Within DFT (PBE), Rb5NaSe3 (space group P-62m) is found to have a conventional cell volume (9 atoms) of 383.9 Å³.
Cu₂SeSO₈ (space group Amm2) was studied in DFT (PBEsol), where its volume of the conventional unit cell equals 275.9 Å³, its number of atoms in the cell equals 24 and its volume per atom equals 11.50 Å³.